Calculated properties

* 1L-calcium iodide/1L-lead iodide: r²SCAN+rVV10 interlayer binding energy 7.61 meV Å⁻², interface spacing 3.81 Å, interlayer dipole step -0.0126 eV
* cubic perovskite SrFeO3 (Pm-3m, no. 221), +3% [001] uniaxial strain: MACE-MPA-0 (machine-learned potential) lowest q = 0 optical phonon frequency ν_opt (minus sign if imaginary) 117.2 1/cm
* Sr3Pd4Si4 (Immm, no. 71): DFT (r2SCAN) NN Si–Si separation 2.34 Å, dNN(Pd–Si) 2.46 Å, dNN(Sr–Si) 3.25 Å, dNN(Sr–Pd) 3.27 Å
* CaScAlSiO6 (C2, no. 5): r²SCAN shifted to the HSE06 gap optical absorption edge at 1 μm⁻¹ (direct transitions only) 6.77 eV, calculated absorption edge offset above Eg 0.05 eV, optical absorption edge at 10 μm⁻¹ (direct transitions only) 7.32 eV, absorption coefficient at 589 nm from direct transitions 0.00 per μm, theoretical maximum power conversion efficiency of a 0.5 μm thick solar cell from direct absorption 0.0 %
* As2Se3 (P-3m1, no. 164): r²SCAN+rVV10 elastic constant C11 112 GPa, elastic constant C12 30.4 GPa, elastic constant C13 16.5 GPa, elastic constant C33 46.5 GPa, elastic constant C44 11.4 GPa, elastic constant C14 -1.1 GPa
* Be2Si2AsP3 (C2), interstitial Ga: r²SCAN, against HSE06's band edges ionisation energy of the defect's deepest level with respect to the closer band edge 0.31 eV
* Ba2Mg2Ga (C2/c): DFT (r2SCAN) modulus of rigidity 13.0 GPa, E 32.9 GPa, Poisson coefficient 0.26, ρ 3.80 g/cm3, bulk modulus of elasticity 23.1 GPa, AU 0.45
* BaMg5Si3 (Cmcm, no. 63): HSE06+SOC undoped conductivity σ along lattice vector c divided by scattering time τ at room temperature 0.39 ×10¹⁸ per Ω m s, undoped conductivity σ along lattice vector c divided by scattering time τ at 600 K 1.9 ×10¹⁸ per Ω m s, undoped conductivity σ along lattice vector c divided by scattering time τ at 900 K 4.2 ×10¹⁸ per Ω m s
* Sr7Zr(BO3)6 (R-3, no. 148), V_Zr, Δμ at the growth limit of lowest defect ΔHf: r²SCAN with HSE06 band edges formation energy with the Fermi level at midgap 1.19 eV
* Ba3Er4O9 (R32, no. 155): DFT (r2SCAN) (remark: without LO-TO splitting) top zone-centre optical mode 686 1/cm
* NaPaI4 (C2/m, no. 12): hybrid DFT (HSE06) calculated bandgap energy 0.98 eV
* scheelite-type RbIO4, H_i: r²SCAN with HSE06 band edges ZPL position for hole capture by a center of charge 0 2.80 eV, lattice relaxation energy for hole capture by the 0 charge state 1.72 eV, ⟨ħω⟩ (h⁺ capture, initial q = 0) 32 meV, lower limit of the Huang-Rhys parameter for hole capture at q = 0 53.7, crossing-point barrier for nonradiative multiphonon hole capture by the center in charge state 0 0.17 eV, emission peak energy for radiative hole capture in charge state 0 1.08 eV